First-principles data

Crystal; Symmetry; System; Theory; Remark; Result
Bi3O3S; R-3, rhombohedral; -; DFT (r2SCAN); -; net magnetic moment μ 0.0 μB/atom
YRu2GeSi; I4mm; (100) surface, 4.2 Å film; DFT (LDA); doubtful: it includes the strain energy of another functional's geometry; surface energy per unit area 2.3 J/m²
La3CO2; Immm, orthorhombic; -; DFT (r2SCAN); -; product of resistivity and electron mean free path along the least favourable axis 22.3 ×10⁻¹⁶ Ω m²
SrAsH; R3m, rhombohedral; -; DFT (r2SCAN); -; electron band mass 0.38 m0
Sn3Pb3Se2Te4; Pm, monoclinic; -; DFT (r2SCAN); -; heat of formation -0.4 eV per atom
BiSc3Te2; Immm, orthorhombic; -; r2SCAN+rVV10; -; D(E_F) with spin-orbit interaction 0.62 per eV per atom
Fr2TlScF6; Fm-3m, cubic; -; DFT (r2SCAN); -; electron band mass 0.81 m0
Y4Zr3O12(21-3) slab; P-1, triclinic; Y2ZrO6-terminated, with Zr beneath, from the bulk band edges; hybrid DFT (HSE06); -; surface ionization potential (IP) 6.5 eV
MgCd2SSe2; Imm2, orthorhombic; -; HSE12; -; calculated direct band gap 2.519 eV
Ba2InAlO5; P63/mmc; -; DFT (r2SCAN); -; "density-of-states mass of conduction electrons 0.48 m0; conduction-band effective DOS at 300 K 8.2e+18 cm^-3; splitting between the lowest and second-lowest conduction bands 0.19 eV; hole mass 3.6 m0; m_h* (DOS) 7.5 m0; 300 K effective density of valence-band states N_V 5.2e+20 cm^-3"
Ca4Mg3Zn2; C2/m, monoclinic; -; DFT (r2SCAN); -; mean atomic volume 29 Å³ per atom
Sr9Cu2Zn4O14; C2/m, monoclinic; Tb-for-Sr substitution, 4i site at (0.19, 0, 0.73), under the growth conditions most favorable for the defect; r2SCAN with HSE06 band edges; -; midgap formation energy 0.53 eV